Computed values

ScNiSb (100)/SrAgP (10-10) stack | r2SCAN+rVV10 with HSE06 band edges | conduction band offset (ScNiSb relative to SrAgP) -0.52 eV